Simulation summary

CaYPt2 (P4/mmm) was studied in r2SCAN meta-GGA, where its lattice parameter a equals 3.483 angstrom, its lattice parameter c equals 6.971 angstrom, its mass per unit volume equals 10.19 g cm⁻³, its average nearest-neighbor distance equals 2.983 angstrom, its shortest Pt nearest-neighbour distance equals 2.947 angstrom and its maximum first-shell bond length around platinum equals 3.734 angstrom.

Within r²SCAN+D3(BJ)-ATM, Sc6P2SbAs3 (Cm) is found to have a DOS within ~0.4 eV of EF of 0.150 states/eV per atom.